First-principles data

- C14H15FO3S in P-1: r²SCAN+rVV10 calculated energy band gap 3.63 eV